First-principles data

When tetragonal Mn2FeAl3 in P4/mmm is calculated with BEEF-vdW, the magnetic moment is 0.00 Bohr magnetons per atom.